First-principles data

Formula & Symmetry & Functional & Result \\
\hline
Tl$_3$MnPu$_2$Se$_6$ & C2/m & r²SCAN+rVV10 & N_6s(E$_F$) of Tl in states/(eV·Tl atom) 0.010; N_6p(E$_F$) of Tl in states/(eV·Tl atom) 0.018; N_3d(E$_F$) of Mn in states/(eV·Mn atom) 0.048; N_6d(E$_F$) of Pu in states/(eV·Pu atom) 0.052; N_5f(E$_F$) of Pu in states/(eV·Pu atom) 1.26; N_4p(E$_F$) of Se in states/(eV·Se atom) 0.079 \\
LiCl·2H$_2$O & P2$_1$/c & r²SCAN+rVV10 & magnitude of the Cl quadrupole coupling constant 2.92 MHz; highest nuclear quadrupole resonance frequency of chlorine 1.47 MHz \\